At the DFT-r2SCAN level, CrNiSi (space group Imma) shows a net moment per formula unit of 0.00 μB. According to DFT-r2SCAN, sodium calcium bismuth nitride (NaCa3Bi2N4) (space group Pmmm) has a net moment per formula unit of 0.00 μB. At the r2SCAN+rVV10 level, Sc2Cu2Sr3O5S2 (space group I4/mmm) shows a total spin moment per formula unit of 0.00 μB. According to DFT-r2SCAN, scandium zirconium nitride (Sc4ZrN2) (space group Cmc2_1) (remark: the magnetic order is undecided) has a net moment of 0.92 μB/formula unit. At the DFT-r2SCAN level, EuLaPo2 (space group P4/mmm) (remark: another spin order may be lower) shows a total magnetic moment of 7.00 μB per formula unit. According to DFT-r2SCAN, sodium lithium palladium hydride (NaLi3PdH4) (space group P-43m) has a net magnetic moment of 0.00 μB per formula unit. According to DFT-r2SCAN, Zn2TiGeN4 (space group I-4) has a total magnetic moment of 0.00 μB per formula unit. According to DFT-r2SCAN, La3Pd4Zn7 (space group C2/m) has a total spin moment per formula unit of 0.00 μB. According to DFT-r2SCAN, Na3Cr2P3S12 (space group P21/c) has a total spin moment per formula unit of 0.00 μB. According to LAK, tetragonal GaMn3 has a magnetic moment of 2.37 μB per formula unit. According to DFT-r2SCAN, Zr2TiGeO8 (space group I-4) has a magnetic moment of 0.00 μB/formula unit. At the DFT-PBE level, NiCaPI (space group R3m) (remark: another spin order may be lower) shows a total magnetic moment of 0.56 μB per formula unit.